First-principles data

Crystal	Space group	Theory	Result
La₂Au₃Zn	Pmm2	MACE-MPA-0 (machine-learned potential)	cell volume 145.0 Å³; number of formula units Z 1
Pb5CdS6	C2/m	DFT-r2SCAN	unit cell volume (Z = 2) 615.2 Å³
BiHgO₂I	C2/c	r2SCAN+D4	conventional cell volume (20 atoms) 461.4 Å³; volume per atom 23.07 Å³
divanadium pentasulfide	P2₁/m	DFT (LDA)	cell volume (14 atoms) 261.5 Å³
Fe₂MoO₆	Pbcn	DFT-r2SCAN	unit-cell volume (Z = 4) 381.2 Å³
β-lead(II) fluoride	-	PBE0	unit-cell volume (12 atoms) 210.6 Å³; volume per atom 17.55 Å³
BiCuSn₃Te₅	P3m1	r2SCANh	unit cell volume (Z = 1) 312.0 Å³; volume per atom 31.20 Å³
SnSe15O32	Cm	HSE06+D3	volume of the unit cell (96 atoms) 1366 Å³
LaYAgZn	F-43m	MACE-MPA-0 (machine-learned potential)	unit cell volume (16 atoms) 411.4 Å³
WSi₂N₄	P6₃/mmc	DFT-HSE06	volume of the unit cell (Z = 2) 153.0 Å³
CrB4	Pnnm	OFR2	cell volume V 73.44 Å³; number of atoms in the cell 10
ZrRuCoSi₂	I-4m2	DFT-r2SCAN	volume of the conventional unit cell (Z = 2) 144.5 Å³
hexagonal La2O3	P-3m1	PW91	volume of the conventional unit cell (5 atoms) 83.18 Å³
LaAlTe₂	Pm	DFT (LDA)	unit cell volume (Z = 1) 109.9 Å³; volume per atom 27.48 Å³
Sr₂SiS₄	P2₁	DFT-r2SCAN	unit cell volume (Z = 2) 356.7 Å³; volume per atom 25.48 Å³
Sr₂CrOsO₆	I4/m	r2SCAN+U	unit cell volume 238.0 Å³; number of formula units Z 2
Ge₃Si₃N₈	C2	DFT-PBEsol	volume of the conventional unit cell (28 atoms) 295.1 Å³
Hf2WSi2	P4/mbm	DFT-r2SCAN	cell volume (Z = 2) 165.0 Å³; volume per atom 16.50 Å³
Ge₂C	I-4m2	DFT-r2SCAN	volume of the unit cell (12 atoms) 180.6 Å³
CaGdAgS₃	C2/m	r2SCAN+rVV10	volume of the conventional unit cell 529.7 Å³; number of atoms in the cell 24
LaRu2Si2	I4/mmm	PET-MAD-S 1.6 (machine-learned potential)	cell volume (Z = 2) 179.7 Å³
α-tin	-	MACE-MPA-0 (machine-learned potential)	unit cell volume (8 atoms) 286.4 Å³
Hf₂PdCu₃	P4mm	DFT-r2SCAN	unit cell volume (Z = 1) 92.46 Å³; volume per atom 15.41 Å³
Na₂CaSnAs₂	Pmc2₁	r2SCAN+rVV10	conventional cell volume (Z = 2) 301.7 Å³